r2SCAN gives TiAl on InP(001) a γ<sub>int</sub> of 0.09 J m-2.

HSE06 + spin-orbit coupling predicts that electrons in CaBi2Se4 [R-3m] has a S (600 K, doping 1e+18 cm⁻³) of -400 uV/K, a S (600 K, doping 1e+19 cm⁻³) of -215 uV/K and a S (600 K, doping 1e+20 cm⁻³) of -81 uV/K.

r2SCAN predicts that SrNi2Sn2 [P4/nmm] has a density of states at the Fermi level with spin-orbit coupling of 0.57 per eV per atom.

r2SCAN predicts that tetragonal V<sub>5</sub>FeIr<sub>4</sub> [P4/mmm, #123] has an absorptive part ε<sub>2</sub> of the interband dielectric function averaged from 800 to 2500 nm of 42.

r2SCAN gives rhombohedral Y<sub>2</sub>ScFe<sub>9</sub> [R-3m, #166] a spontaneous magnetization of 1.23 T and a spin polarization at the Fermi level of -45 %.

r2SCAN gives cubic CuFe<sub>2</sub>Se<sub>4</sub> [Fd-3m, #227] a density ρ of 5.95 g/cm^3.

r2SCAN on a learned potential's paths gives B diffusion via vacancies in AlB2-type MgB<sub>2</sub> (path: the easiest) an activation barrier for hopping of 2.04 eV.

BLYP gives tetragonal Hf<sub>3</sub>Si<sub>2</sub> [P4/mbm, #127] an atomic volume of 19 Å³/atom.

r2SCAN predicts that FePtSi2 [Pmn21] has a B<sub>0</sub> of 171 GPa.

r2SCAN+rVV10 predicts that trigonal SrSn<sub>2</sub>P<sub>2</sub> [P-3m1, #164] has an electric field gradient (EFG) V<sub>zz</sub> at phosphorus nuclei of -2.44 ×10²¹ V/m² and an electric field gradient asymmetry η at the phosphorus nucleus of 0.00.

r2SCAN predicts that Sr4SnRuO8 [P4/mmm, tetragonal] has a T<sub>vis</sub> of a 10 nm film of 87 %, a width of the hyperbolic frequency range of 0.62 eV and an absorptive part ε<sub>2</sub> of the interband dielectric function averaged from 800 to 2500 nm of 0.00.

r2SCAN+rVV10 gives triclinic KTlS<sub>4</sub> [P1, #1] a density-of-states mass of conduction electrons of 0.29 mₑ, a 300 K effective density of conduction-band states N<sub>C</sub> of 3.9e+18 cm⁻³, a ΔE to next CB of 0.68 eV, a m<sub>h</sub>* of 0.56 mₑ, a density of states effective mass of holes of 0.62 mₑ and a VB effective density of states at 300 K of 1.2e+19 cm⁻³.

r2SCAN gives Co2NiCdN [P4/mmm] (on the lattice of Co2NiZnN) a softest optical mode frequency at q = 0 (negative if unstable) of 157.9 cm⁻¹.

r2SCAN+rVV10 gives triclinic C<sub>12</sub>H<sub>11</sub>BNF<sub>3</sub> [P1, #1] a calculated electronic band gap of 1.6 eV.

HSE06 predicts that monoclinic ordered LaIn<sub>0.5</sub>Al<sub>0.5</sub>O<sub>3</sub> [P2<sub>1</sub>/c, #14] has a calculated E<sub>g</sub>^dir of 5.96 eV and a calculated band-gap energy (incl. SOC) of 5.72 eV.

r2SCAN+U predicts that rhombohedral RbIn<sub>2</sub>NpCl<sub>6</sub> [R3, #146] has an electric field gradient (EFG) V<sub>zz</sub> at rubidium nuclei of 2.77 ×10²¹ V/m², an electric field gradient asymmetry η at the rubidium nucleus of 0.00, a Rb quadrupolar coupling constant C<sub>Q</sub> (absolute value) of 8.94 MHz and a maximum rubidium nuclear quadrupole resonance (NQR) frequency of 4.47 MHz.